DFT results

1. HgCd2SeTe2 in P3m1: Stillinger-Weber (force field) unit cell volume 190.2 Å³, number of atoms in the cell 6
2. orthorhombic Ni₂GeSi in Pmn2₁: DFT (PBE) unit-cell volume 103.8 Å³, number of atoms in the cell 8